[DFT (r2SCAN)] Al3Co5(001) surface in Cmmm, terminated by Co3Al over Co2Al2: work function = 4.94 eV
[HSE06+BSE] Ag2RbKO4 in Amm2: binding energy of the lowest direct exciton = 2.099 eV, energy of the lowest bright exciton = 2.366 eV